When Bi2Pd4Zr3Sb2 [I-42m, #121] (absolute temperature 300 K) is calculated with r²SCAN, the wavenumber below which modes carry 50% of the heat in a polycrystal with 100 nm grains is 49 1/cm and the wavenumber below which modes carry 90% of the heat in a polycrystal with 100 nm grains is 108 1/cm.